Computed values

| Formula | Symmetry | Functional | Remark | Highest zone-center phonon frequency [cm-1] |
|---|---|---|---|---|
| ScAl2CNO | No. 166 | DFT-PBEsol | without LO-TO splitting | 745 |